Calculated properties

formula & space group & functional & result \\
\hline
AgCu2I4 & #111 & DFT-r2SCAN & unit cell volume (7 atoms) 227.9 Å³ \\
CaMgY4O8 & #38 & DFT-r2SCAN & unit cell volume 382.3 Å³; number of formula units Z 2 \\
MoTiC2 & #164 & DFT (LDA) & unit cell volume 40.95 Å³; number of atoms in the cell 4; volume per atom 10.24 Å³ \\
LuBi2O4Cl & #123 & MACE-MPA-0 (machine-learned potential) & unit cell volume (8 atoms) 134.9 Å³; volume per atom 16.86 Å³ \\
MnPt5In & P4/mmm & DFT-r2SCAN & unit cell volume 118.7 Å³; number of atoms in the cell 7 \\
Nb3PbC & #63 & DFT-r2SCAN & unit cell volume 341.8 Å³; number of atoms in the cell 20 \\
RhCu4Al5 & #12 & PET-OMAD-S (machine-learned potential) & unit cell volume 275.9 Å³; number of formula units Z 2 \\
LiZnPO4 (lithium zinc orthophosphate) & #82 & DFT-r2SCAN & unit cell volume 164.8 Å³; number of formula units Z 2; volume per atom 11.77 Å³ \\
Pd2GaO6 & P42/mnm & DFT-r2SCAN & unit cell volume 187.0 Å³; number of atoms in the cell 18; volume per atom 10.39 Å³ \\
CrNbO2 & #187 & DFT-r2SCAN & unit cell volume 48.64 Å³; number of formula units Z 1 \\
Sr4AlSn5O16 & Cm & DFT-r2SCAN & unit cell volume 772.7 Å³; number of formula units Z 2 \\
MnFe4Co2Ni & #139 & rVV10 & unit cell volume (Z = 2) 187.1 Å³; volume per atom 11.70 Å³ \\
stannite CCdTS & - & DFT-PBEsol & unit cell volume 332.1 Å³; number of atoms in the cell 16 \\
V3Fe4Cu & #65 & DFT-r2SCAN & unit cell volume 192.8 Å³; number of formula units Z 2 \\
SrAl2B2Se7 & #155 & PBE+D3(BJ) & unit cell volume (hexagonal axes) 1116 Å³; number of atoms in the cell 36 \\
La2Rh6P & Fm-3m & DFT-r2SCAN & unit cell volume 620.6 Å³; number of formula units Z 4; volume per atom 17.24 Å³ \\
GeO2 (germanium oxide) & #141 & DFT-PBEsol & unit cell volume 126.3 Å³; number of formula units Z 4; volume per atom 10.52 Å³ \\
Ti2CuAl & P4/mmm & MACE-MPA-0 (machine-learned potential) & unit cell volume 61.27 Å³; number of atoms in the cell 4; volume per atom 15.32 Å³ \\
La6FeRuBi2 & #160 & AM05 & unit cell volume (hexagonal axes) 889.2 Å³; number of atoms in the cell 30 \\
Li5GaF8 & #65 & DFT-r2SCAN & unit cell volume 272.7 Å³; number of formula units Z 2; volume per atom 9.740 Å³ \\
Na2BaMgI6 & P21 & DFT-r2SCAN & unit cell volume (20 atoms) 765.2 Å³ \\
TaNb3SbN3 & #8 & DFT-r2SCAN & unit cell volume (16 atoms) 231.7 Å³; volume per atom 14.48 Å³ \\
K2Al2O2TeS & #25 & DFT-r2SCAN & unit cell volume 178.0 Å³; number of formula units Z 1 \\
GaAl3AsSb3 & R3m & DFT-PBE & unit cell volume (hexagonal axes, 24 atoms) 683.4 Å³ \\